compound; space group; functional; remark; result
full-Heusler MnCo2Al; -; r2SCAN-L; -; "cell volume V (Z = 4) 181.9 Å³; volume per atom 11.37 Å³"
RaThAuHgPb2; P3m1; DFT (r2SCAN); -; "cell volume V 193.1 Å³; number of atoms in the cell 6"
Zn16Sn7TeO32; C2/m; r2SCANh; -; "cell volume V (Z = 2) 1298 Å³; volume per atom 11.59 Å³"
rock-salt HfN; Fm-3m; DFT-PBE; -; cell volume V (Z = 4) 93.21 Å³
Zr2IrSi2; Immm; PET-OMat-S (machine-learned potential); -; "cell volume V 168.8 Å³; number of atoms in the cell 10; volume per atom 16.88 Å³"
Ba2MgSe2F2; P-4m2; SevenNet-0+D3(BJ) (machine-learned potential); -; "cell volume V 171.9 Å³; number of atoms in the cell 7"
Cs2CdSnTe4; I-42m; r2SCAN+rVV10; -; "cell volume V 621.0 Å³; number of formula units Z 2; volume per atom 38.81 Å³"
PdNiSn4; P4/mmm; vdW-DF3-opt1; -; "cell volume V 127.3 Å³; number of atoms in the cell 6"
tetragonal TlS; I4/mcm; PBE+D3; -; cell volume V (16 atoms) 415.2 Å³
graphite (C); P6_3/mmc; DFT (LDA); -; cell volume V (4 atoms) 34.40 Å³
CaMg5InGa; C2/c; HISS; -; "cell volume V (32 atoms) 764.0 Å³; volume per atom 23.88 Å³"
Al2SiO5; Pnnm; hybrid DFT (HSE06); -; "cell volume V 341.8 Å³; number of formula units Z 4"
Ga2AlSb3; P6_3mc; DFT-PBEsol; -; cell volume V (12 atoms) 345.8 Å³
elpasolite Cs2KAlF6; Fm-3m; DFT (r2SCAN); -; "cell volume V 697.2 Å³; number of formula units Z 4"
SrGeN2O8; C2/m; CAM-B3LYP; -; "cell volume V (24 atoms) 256.0 Å³; volume per atom 10.67 Å³"
In5Bi3S3; Pmm2; DFT (r2SCAN); -; "cell volume V 389.2 Å³; number of atoms in the cell 11"
NaHf2Cl6; P-31m; DFT-PBEsol; -; cell volume V (Z = 1) 215.4 Å³
SrCa2Zn2; Cmmm; SOGGA; -; "cell volume V 304.3 Å³; number of atoms in the cell 10; volume per atom 30.43 Å³"
MgRh2Ge; Fm-3m; r2SCAN+rVV10; -; "cell volume V (Z = 4) 219.5 Å³; volume per atom 13.72 Å³"
Co2TiSnO6; R3; MACE-MPA-0 (machine-learned potential); -; cell volume V (hexagonal axes, Z = 3) 337.8 Å³
Mn2InAl; P4/mmm; hybrid DFT (HSE06); doubtful; "cell volume V 72.16 Å³; number of formula units Z 1"
TiCuNi4; R3m; EAM (force field); -; "cell volume V (hexagonal axes) 223.1 Å³; number of formula units Z 3; volume per atom 12.40 Å³"
SnGe; F-43m; GFN1-xTB (tight binding); -; "cell volume V 226.1 Å³; number of formula units Z 4"
Ca2HfIr3; P6_3/mmc; DFT-PBEsol; -; "cell volume V 225.5 Å³; number of atoms in the cell 12; volume per atom 18.80 Å³"